Calculated properties

| Crystal | Space group | System | Theory | Remark | Result |
|---|---|---|---|---|---|
| rhombohedral Tl3SbS3 | R3m | substitutional Se impurity at the S site (SeS), optimal growth conditions for forming the defect | r²SCAN+rVV10 with HSE06 band edges | further charges may be stable | formation energy with Fermi level at valence band top (charge +2) 0.04 eV; formation energy with Fermi level at valence band top (charge 0) 0.05 eV |
| SnGeTe2 | R3m | Ho on Sn's site, in the growth that favours it most | r²SCAN+rVV10 with HSE06 band edges | further charges may be stable | formation energy with Fermi level at valence band top (charge +1) 0.96 eV; formation energy with Fermi level at valence band top (charge 0) 1.24 eV |